DFT-PBEsol gives Al4V2Y [I4/mmm, No. 139] a unit cell volume (Z = 2) of 230.4 Å³ and a volume per atom of 16.46 Å³.

PBE+D3 predicts that InAlO3 [R32] has a unit cell volume (hexagonal axes, 30 atoms) of 322.8 Å³ and a volume per atom of 10.76 Å³.

DFT-r2SCAN predicts that Cu6CaGe2 [P4/mmm, No. 123] has a unit cell volume (9 atoms) of 132.6 Å³.

DFT-PBEsol predicts that UAl2 [Fd-3m] has a unit cell volume of 440.8 Å³, a number of atoms in the cell of 24 and a volume per atom of 18.37 Å³.

DFT-r2SCAN predicts that Ni2CoW [I-4m2, No. 119] has a unit cell volume (8 atoms) of 92.64 Å³.

DFT-HSE06 gives TaK3Se4 [I-42m, No. 121] a unit cell volume of 671.3 Å³, a number of atoms in the cell of 16 and a volume per atom of 41.96 Å³.

DFT-r2SCAN gives TiCaF5 [C2/c, No. 15] a unit cell volume of 416.9 Å³, a number of atoms in the cell of 28 and a volume per atom of 14.89 Å³.

DFT-r2SCAN gives TiW2Ta [C2/m, No. 12] a unit cell volume of 131.3 Å³, a number of formula units Z of 2 and a volume per atom of 16.42 Å³.

SevenNet-0+D3(BJ) (machine-learned potential) predicts that Cd2Cs2SSe2 [C2/m, No. 12] has a unit cell volume (14 atoms) of 467.5 Å³.

DFT-PBEsol predicts that VTiO4 [P2_1, No. 4] has a unit cell volume of 131.6 Å³ and a number of atoms in the cell of 12.

DFT-r2SCAN predicts that VY15Se16S16 [P1, No. 1] has a unit cell volume (48 atoms) of 1166 Å³.

DFT (LDA) gives geversite (platinum diantimonide) a unit cell volume of 263.2 Å³ and a number of formula units Z of 4.

DFT-PBE gives orthorhombic nickel monogermanide [Pnma, No. 62] a unit cell volume of 109.9 Å³, a number of formula units Z of 4 and a volume per atom of 13.74 Å³.

PET-OMat-S (machine-learned potential) gives AlCo4Mn2Si [R-3m, No. 166] a unit cell volume (hexagonal axes) of 272.8 Å³, a number of formula units Z of 3 and a volume per atom of 11.37 Å³.

DFT (LDA) predicts that SnZrSe4 [P2/m, No. 10] has a unit cell volume of 145.5 Å³ and a number of formula units Z of 1.

r²SCAN+rVV10 predicts that ZrSbAs [Pnnm, No. 58] has a unit cell volume (24 atoms) of 528.2 Å³.